Calculated properties

PBEsol+DMFT gives Hf4Fe3Rh [P4/mmm] an electronic specific-heat coefficient γ of 25.264 mJ/(mol K²).

PBEsol+DMFT gives AgCuNi2O4 [P-6m2] an electronic specific-heat coefficient γ of 76.152 mJ/(mol K²).

PBEsol+DMFT gives CoPd2Al3 [P4/mmm] an electronic specific-heat coefficient γ of 14.802 mJ/(mol K²).

PBEsol+DMFT predicts that TiIrGe [P-6m2] has an electronic specific-heat coefficient γ of 5.418 mJ/(mol K²).

PBEsol+DMFT gives PtCuS2 [Pmna] (remark: doubtful: differences from other cells or methods may come from unequal k-meshes, smearings or other settings) an electronic specific-heat coefficient γ of 3.344 mJ/(mol K²).

PBEsol+DMFT predicts that Nb3Cu [Pm-3n] has an electronic specific-heat coefficient γ of 16.612 mJ/(mol K²).

PBEsol+DMFT gives NbSnS3Se [Pm] an electronic specific-heat coefficient γ of 9.060 mJ/(mol K²).

PBEsol+DMFT predicts that a (100)-oriented surface of NiCu [Pnma] (3.5 Å slab) has an electronic specific-heat coefficient γ of 30.48 mJ/(mol K²).

PBEsol+DMFT gives a (001) film of ScNbGe (about 7 Å thick (on the ordered crystal's own axes), with As for the outermost Sc) an electronic specific-heat coefficient γ of 2.232 mJ/(mol K²).

PBEsol+DMFT predicts that MoPAs [Cmc21] has an electronic specific-heat coefficient γ of 1.419 mJ/(mol K²).

PBEsol+DMFT gives Fe3PtAl4 [P4/mmm] an electronic specific-heat coefficient γ of 30.816 mJ/(mol K²).

PBEsol+DMFT gives NiPtIr6 [P4/nmm] an electronic specific-heat coefficient γ of 28.752 mJ/(mol K²).

PBEsol+DMFT gives BaRh2Sn [R-3m] an electronic specific-heat coefficient γ of 8.140 mJ/(mol K²).

PBEsol+DMFT gives Zr3RhPd2Al3 [P-62m] an electronic specific-heat coefficient γ of 16.308 mJ/(mol K²).

PBEsol+DMFT predicts that CuAl2-type Ta2Ni [I4/mcm] has an electronic specific-heat coefficient γ of 7.941 mJ/(mol K²).

PBEsol+DMFT predicts that CuCl3 [C2/m] (ε = -3.6% along [001], all other strain components zero) has an electronic specific-heat coefficient γ of 13.404 mJ/(mol K²).